Calculated properties

Formula	Space group	Method	Remark	Total magnetic moment [μB per formula unit]
Ti₂Be₂Ga	P4/mbm, No. 127	r2SCAN	-	0.00
Mg₂CoF₆	P4₂/mnm, No. 136	r²SCAN+U	the magnetic order is undecided	3.00
spinel ZnMn₂O₄	-	r²SCAN+U	-	0.00
Li₄Sr₃P₄	Immm, No. 71	r2SCAN	-	0.00
HfVP	Pnma	r2SCAN	-	0.00
NaAuF₄	I4₁/a, No. 88	r2SCAN	-	0.00
Nb₃ICl₇	P3m1, No. 156	r²SCAN+rVV10	-	0.00
Sn₂NbAsP₆O₂₄	R3, No. 146	r²SCANh	-	0.00
Ta₂VSnSe₈	P3m1, No. 156	optB86b-vdW+SOC	another spin order may be lower	1.12
Ta4Ru5Rh	C2/m	r2SCAN	-	0.00
Rb₂SnGeO₃	R3m, No. 160	HSE06	-	0.00
Ba6Ni5O15	R32	r2SCAN	the magnetic order is undecided	0.00
SrCu₂GeS₄	I4̄2m, No. 121	HSE06+D3	-	0.00
VCoB	Cmcm	r2SCAN	-	1.75
NiMn₂F₆	P4₂/mnm, No. 136	r2SCAN	-	0.00
RbNaMnO₃	Cmcm, No. 63	PBE+U	-	0.00
V₂C	Pbcn, No. 60	r2SCAN	-	0.00
IrPt₇Si₄	P4̄3m, No. 215	r2SCAN	-	0.00
V₂Pd₃Au₃	Fmmm, No. 69	r2SCAN	another spin order may be lower	5.29
RbGdZnSe₃	Cmcm, No. 63	r²SCAN+rVV10	-	0.00
Ni₃MnO₄	Pm3̄m, No. 221	r²SCAN+U	-	0.00
RbScSe2	R-3m	r2SCAN	-	0.00
B₂O₃	I2₁3, No. 199	PBE	-	0.00
LaLu(BO3)2	Pmc21	r2SCAN	-	0.00
Ca₃Fe₂O₅	Immm, No. 71	r²SCAN+rVV10	another spin order may be lower	7.02
CaCdBi₂	I4/mmm, No. 139	r2SCAN	-	0.00
HfZrO₂	Cm, No. 8	r2SCAN	-	0.00
BaVCl₆	R3̄, No. 148	r2SCAN	another spin order may be lower	1.00
Rb₂HgNiCl₆	C2/m, No. 12	r²SCAN+rVV10	-	0.00
Y₂Ir₃Si₅	Ibam, No. 72	LDA	-	0.00
ilmenite-type MgGeO3	R-3	r2SCAN	-	0.00
GdYAs₂	R3̄m, No. 166	PBEsol+U	-	7.01